Task: estimate the HSE06 result for RuPtBaO₆ (No. 149).
Answer: theoretical energy gap for one spin direction 1.93 eV

Task: estimate the HSE06 result for ReAg₃Br₂Cl₆ (No. 12).
Answer: theoretical energy gap for one spin direction 2.10 eV

Q: What does HSE06 give for Mg₂PuSb₂ (No. 164)?
A: The theoretical energy gap for one spin direction is 1.27 eV.

Q: What does HSE06 give for NiAcSrO₄ (No. 107)?
A: The theoretical energy gap for one spin direction is 3.55 eV.

Q: What does HSE06 give for NiNaCs₂Br₆ (No. 164)?
A: The theoretical energy gap for one spin direction is 3.20 eV.

Q: What does HSE06 give for Ru₄TiBa₁₀O₂₀ (No. 42)?
A: The theoretical energy gap for one spin direction is 1.22 eV.

Q: What does HSE06 give for CuNi₂Co (No. 160)?
A: The theoretical energy gap for one spin direction is 0.56 eV.

Task: estimate the HSE06 result for Fr3Mn2Br8 (R-3m).
Answer: theoretical energy gap for one spin direction 5.56 eV